Formula; Space group; Theory; Remark; Longitudinal sound speed [km/s]; Transverse sound speed [km/s]; Mean sound speed [km/s]; Debye temperature [K]; Minimum lattice thermal conductivity [W/(m K)]
Ba8IrAgAu2; P2/m, #10; r²SCAN; metallic, and in good metals electrons carry most of the heat; 2.28; 1.14; 1.28; 105; 0.19